Calculated properties

crystal  space group  functional  result
A15 Ti3Ir  -  SCAN  total spin moment per formula unit 0.42 μB
monoclinic RuV2O5  Cc  r²SCAN+U  net magnetic moment 2.0 μB per formula unit